| Formula | Space group | System | Functional | Remark | Result |
|---|---|---|---|---|---|
| lead cadmium bromide (PbCdBr₄) | P2/c, #13 | - | r2SCAN+rVV10 | - | theoretical density 5.51 g cm⁻³; signed distance to the hull of all other phases (positive above) 32 meV per atom; atomization energy per atom 2.75 eV/atom |
| calcium manganese ruthenium oxide (CaMnRuO₆) | P312, #149 | for T = 600 K | r2SCAN+U | - | median mean free path (MFP) of heat-conducting phonons 9.4 nm; median group velocity vg of the heat carriers 3.1 km s⁻¹; median relaxation time τ of the heat carriers 2.6 ps |
| ytterbium osmium silicide (YbOs₂Si₂) | I4/mmm, #139 | - | r²SCAN | - | EFG Vzz (Si) 1.75 ×10²¹ V/m²; ηQ(Si) 0.01 |
| Ga₄AsPSb₂ | I-4, #82 | +1.5% [100] uniaxial strain, lateral dimensions fixed | HSE | - | minimum optical phonon frequency ω_min at the Γ point (imaginary modes negative) 72.83 cm⁻¹ |
| La2Sn2O7 | Fd-3m | - | r²SCAN | - | mean linear CTE at room temperature 7.0 ×10⁻⁶ K⁻¹; mean coefficient of linear thermal expansion from 300 to 1000 K 8.1 ×10⁻⁶ K⁻¹; fully quasi-harmonic thermal expansion coefficient at room temperature 7.3 ×10⁻⁶ K⁻¹; Grüneisen parameter γ at room temperature 1.52; (∂P/∂T)_V at room temperature 3.6 MPa/K; zero-point volume expansion 0.59 % of volume |
| Hf5ZrC4 | C2/m | - | r²SCAN | - | Bader partial charge averaged over Hf sites 1.40 e; Bader partial charge averaged over Zr sites 1.92 e; Bader partial charge averaged over C sites -2.23 e |
| C₁₇H₁₇FO₂ | P-1, #2 | - | r2SCAN+rVV10 | - | EFG Vzz (F) 27.2 ×10²¹ V/m²; ηQ(F) 0.16 |
| MgHg₂STe₂ | P1, #1 | - | PET-OMat-S+D3(BJ) (machine-learned potential) | - | VRH shear modulus G 12.50 GPa; Young's modulus (Voigt–Reuss–Hill average) 34.16 GPa; ν (Hill average) 0.366; longitudinal sound velocity vl (polycrystalline) 3.043 km s⁻¹; isotropic aggregate VS 1.398 km s⁻¹; Debye characteristic temperature from elastic data 149.6 K |
| Mn₂SiB₂ | Cmmm, #65 | - | r²SCAN | - | bulk modulus B0 176 GPa |
| Ba2LaAlS5 | Cmc21 | - | r2SCAN+rVV10 shifted to the HSE06 gap | - | refractive index at 589 nm for light polarized along a 2.35; RI at 589 nm (along b) 2.31; refractive index n in the crystallographic c direction at λ = 589 nm 2.30 |
| Mn₄GeSe₈ | F-43m, #216 | - | r²SCAN | - | EF-referenced center of mass of the occupied Se 4p partial DOS -3.38 eV |
| natrochalcite-type RbCu₂H₃Se₂O₁₀ | - | - | r2SCAN+U | - | energy above the ground-state hull 0.0 meV per atom; theoretical density 4.12 g cm⁻³ |
| rock-salt BaTe | - | free carriers (electrons) | r2SCAN with spin–orbit coupling | - | S (600 K, doping 1e+18 cm⁻³) -579 μV K⁻¹; S (600 K, doping 1e+19 cm⁻³) -382 μV K⁻¹; S (600 K, doping 1e+20 cm⁻³) -193 μV K⁻¹; S (600 K, doping 1e+21 cm⁻³) -59 μV K⁻¹ |
| cadmium zinc selenide (CdZn₄Se₅) | I-4m2, #119 | F replacing Se, 2c (0, 0.5, 0.25) | r2SCAN with HSE06 band edges | - | charge-state transition level (+/-) referenced to the VBM 1.93 eV; charge-state transition level (+/-) under the CBM 0.18 eV |
| AuGeAs2 | C2/m | at 20 GPa | r2SCAN-L | doubtful | avg. Fermi velocity vF 10.02 10⁵ m/s |
| barium iron uranium oxide (Ba₂FeUO₆) | Fm-3m, #225 | - | r2SCAN+U | - | energy separation between the spin-up and spin-down valence band maxima 1.13 eV; fully spin-polarised energy range at the bottom of the conduction band 1.03 eV |